Calculated properties

formula, space group, case, method, remark, result, observed
RbKAgF6, Cm, -, r²SCAN, -, electron mass (along b) 2.2 m_e; electron mass (along a) 8.4 m_e, -
TaCuGe2, P4/nmm, -, r²SCAN, -, resistivity times mean free path along worst axis 64.5 ×10⁻¹⁶ Ω m², -
NbIrCo2, Amm2, +1% uniaxial strain along [010], SevenNet-0 (machine-learned potential), -, volume 13.3 Å³/atom, -
YAlSi, P-6m2, -, r²SCAN, -, colour CIELAB (L*) 82; colour CIELAB (a*) -2; colour CIELAB (b*) 11; colour CIELAB (C*) 12, -
La3Au8Ge3, C2/m, -, r²SCAN, -, mean Bader charge (La) 1.70 e; mean Bader charge (Au) -0.66 e; mean Bader charge (Ge) 0.06 e, -
Rh5Zn3, Cmmm, -, r²SCAN, -, volume 13.6 Å³/atom, -
AgTeSe2, I4mm, -, r²SCAN, -, field gradient Vzz (Ag) 3.95 ×10²¹ V/m²; field gradient's asymmetry (Ag) 0.00; field gradient Vzz (Te) 0.57 ×10²¹ V/m²; field gradient's asymmetry (Te) 0.00, -
Mn2Co2Al7, C2/m, S as a dilute alloying solute, r²SCAN, it replaces Al, heat of solution at saturation 1.37 eV; change of volume -1.4 Å³ per solute atom; solute moment 0.1 μB, -
La3SiTe2, Immm, -, r2SCAN+rVV10, -, interband ε2 (0.5 eV) 1.3; interband ε2 (0.75 eV) 0.54; interband ε2 (1 eV) 2.1; interband ε2 (1.25 eV) 6.2; interband ε2 (1.5 eV) 7.3; interband ε2 (2 eV) 6.6, -
K2NaCrBr6, P21/c, -, r2SCAN+U+rVV10, -, mean spins with what they induce (Cr) 3 μB, -
Ru3AlGe2, Cmmm, -, r²SCAN, -, permittivity at 633 nm (ε1) 8.9; permittivity at 633 nm (ε2) 9.9, -
MgPdGa4, Cmcm, -, r²SCAN, -, quadrupole coupling size (Pd) 9.15 MHz; highest NQR line (Pd) 2.63 MHz, -
KAg2CuCl6, P1, -, r2SCAN+U+rVV10, -, formation energy -0.93 eV/atom, -
PbS, P6_3/m, -, r2SCAN+rVV10 shifted to the HSE06 gap, -, refractive index at long wavelengths 3.12; electronic permittivity 9.72; refractive index at 589 nm 3.84; birefringence at long wavelengths 0.223; birefringence at 589 nm 0.335; onset of direct absorption at 1 per μm 2.28 eV, "PbS (Fm-3m): refractive index 3.91 (average index); PbS (cubic, Fm-3m): electronic permittivity 17"
SrInPaO5, C2/c, -, r²SCAN, -, energy above hull 138 meV/atom; cohesive energy 6.11 eV/atom; density 6.29 g/cm³; formation energy with spin-orbit coupling -3.032 eV/atom, -
TiCo4Cu, F-43m, -, r²SCAN, -, magnetisation 0.90 T; spin polarisation at Fermi level -54 %, -